Simulation summary

* V4Mo [I4/m, no. 87], at the lattice parameters of MoFe4: PBEsol+DMFT max. long-lived d moment (PM state) 0.184 μB, largest instantaneous d-electron local moment 1.846 μB, mass enhancement m*/m 1.233